crystal, symmetry, method, specific heat at 300 K [J/(g K)]
double perovskite NbAlCa₂O₆, -, DFT-r2SCAN, 0.648
YOF, P2₁/c, DFT-r2SCAN, 0.505